DFT results

Task: estimate the PET-OMat-S (machine-learned potential) result for tetragonal Au2CaHf [P4/mmm, #123].
Answer: lowest optical phonon at the zone centre (negative if imaginary) 57.53 cm⁻¹

Task: estimate the r²SCAN result for tetragonal Al2Mn [P4/mmm, #123] (on the lattice of MnGa2).
Answer: lowest optical phonon at the zone centre (negative if imaginary) 211.4 cm⁻¹